PBEsol+DMFT run on MoRu (space group Pmma) finished: electronic heat capacity coefficient = 6.508 mJ/(mol K²)